DFT-r2SCAN run on BaCa2O3 (P1) finished: volume = 16.7 Å³ per atom
r²SCAN+rVV10 shifted to the HSE06 gap run on ZnN₄H₈Te (P2₁, No. 4) finished: refractive index at 589 nm (along b) = 1.98, refractive index at 589 nm (perpendicular to the ab plane) = 2.02, refractive index at 589 nm (along a) = 2.12
r²SCAN+rVV10 with HSE06 band edges run on Cmcm ZrSi(111)/I4₁/amd BaCu₂O₂(112) Schottky contact (remark: this method failed a lab check: a barrier's change between two metals on one substrate) finished: electron barrier = 0.500 eV, hole barrier = 2.08 eV
DFT-r2SCAN run on YPd₂Sn₂ (P4/nmm, No. 129) finished: plasma frequency = 5.14 eV, rms Fermi velocity = 6.64 ×10⁵ m/s, resistivity times mean free path = 13.1 ×10⁻¹⁶ Ω m², lowest plasma frequency = 4.80 eV, highest plasma frequency = 5.31 eV, resistivity times mean free path along best axis = 12.0 ×10⁻¹⁶ Ω m²
DFT-r2SCAN run on ZrRhAl (Pnma, No. 62) finished: elastic constant (C44) = 73.0 GPa, elastic constant (C55) = 16.1 GPa, elastic constant (C66) = 45.1 GPa
DFT-PBEsol run on BaCaGe₄O₁₀ (P1, No. 1) finished: elastic Debye temperature = 460.1 K
DFT-r2SCAN run on La₂CuPN (P2₁/m, No. 11) finished: colour CIELAB (L*) = 62, colour CIELAB (a*) = 1, colour CIELAB (b*) = -6, colour CIELAB (C*) = 6
DFT-r2SCAN run on Y₂InSn₂ (P4/mbm, No. 127) finished: field gradient Vzz (Sn) = -17.4 ×10²¹ V/m², field gradient's asymmetry (Sn) = 0.12